We ran r²SCAN on Cs2PdCl2F4 (I4/mmm) and found that its DOS effective mass md* of the conduction band is 1.7 m_0, its effective density of states for electrons at room temperature is 5.6e+19 per cm³, its splitting between the lowest and second-lowest conduction bands is 0.71 eV, its mh is 3.8 m_0, its density-of-states mass md* for holes is 7.3 m_0 and its valence-band effective DOS at room temperature is 4.9e+20 per cm³.